{"formula": "La3Mg4Y", "sg": "P4/mmm", "xc": "SevenNet-l3i5 (machine-learned potential)", "E_form [eV atom⁻¹]": -0.1}
{"formula": "Ta2MoCo9", "sg": "P4/mmm", "xc": "r2SCAN meta-GGA", "E_form [eV atom⁻¹]": 0.0}
{"formula": "InGaAl4Sb2As4", "sg": "Cm", "xc": "PET-OMAD-S (machine-learned potential)", "E_form [eV atom⁻¹]": -0.3}
{"formula": "Pb4HgS2Se3", "sg": "R3m", "xc": "vdW-DF2", "E_form [eV atom⁻¹]": -0.4}
{"formula": "Ca2Rh2Al", "sg": "Immm", "xc": "r2SCAN meta-GGA", "E_form [eV atom⁻¹]": -0.7}
{"formula": "Al2SbAs", "sg": "P-6m2", "xc": "DFT-LDA", "remark": "doubtful: it includes the strain energy of another functional's geometry", "E_form [eV atom⁻¹]": -0.1}
{"formula": "IrO3", "sg": "P42/mnm", "xc": "r²SCAN+rVV10", "E_form [eV atom⁻¹]": -0.6}
{"formula": "RaSrO2", "sg": "R-3m", "xc": "r2SCAN meta-GGA", "E_form [eV atom⁻¹]": -2.7}